Calculated properties

| compound | space group | theory | remark | result |
|---|---|---|---|---|
| SiGe | P-3m1, no. 164 | GFN1-xTB (tight binding) | - | unit-cell volume (12 atoms) 277.8 Å³ |
| Al2B2AsP3 | Pm, no. 6 | B3PW91 | - | unit-cell volume (8 atoms) 130.3 Å³ |
| h-holmium manganite | - | r²SCAN+D4 | - | unit cell volume 363.0 Å³; number of atoms in the cell 30; volume per atom 12.10 Å³ |
| chromium tribromide (CrBr3) | R-3, no. 148 | vdW-DF2 | - | volume of the conventional unit cell (hexagonal axes, Z = 6) 693.1 Å³; volume per atom 28.88 Å³ |
| iron germanide (Fe3Ge) | I4/mmm, no. 139 | DFT-r2SCAN | - | cell volume (8 atoms) 97.52 Å³ |
| P2Se2O9 | Cc, no. 9 | DFT-r2SCAN | - | unit cell volume 620.9 Å³; number of formula units Z 4 |
| intermetallic ZnAl2 | Immm, no. 71 | DFT-PBEsol | - | volume of the unit cell 94.26 Å³; number of formula units Z 2 |
| rock-salt YAs | Fm-3m | DFT-PBEsol | doubtful | cell volume V (Z = 4) 190.1 Å³ |
| Cd2HgSe3 | P3m1 | PBEsol+D3(BJ) | - | cell volume V 163.6 Å³; number of formula units Z 1; volume per atom 27.27 Å³ |
| NbFeB4 | Pbam | DFT-r2SCAN | - | unit cell volume (Z = 4) 199.4 Å³ |
| RbK2Li9Nb12O24 | P-31m, no. 162 | DFT-r2SCAN | - | volume of the unit cell 496.8 Å³; number of atoms in the cell 48 |
| Be5O4Te | P-42_1m, no. 113 | DFT-r2SCAN | - | unit-cell volume 210.0 Å³; number of formula units Z 2 |
| Zn2ZrO4 | Fd-3m | DFT (LDA) | - | unit cell volume (56 atoms) 623.5 Å³ |
| calcium rhodium arsenide (CaRh2As2) | I4/mmm, no. 139 | DFT-PBEsol | - | cell volume (Z = 2) 175.2 Å³ |
| intermetallic Zr2MoAu | P4/mmm, no. 123 | vdW-DF-cx | - | unit cell volume (4 atoms) 74.75 Å³; volume per atom 18.69 Å³ |
| LaSc3Se4O4 | C2, no. 5 | MACE-MPA-0 (machine-learned potential) | - | unit-cell volume 408.2 Å³; number of atoms in the cell 24 |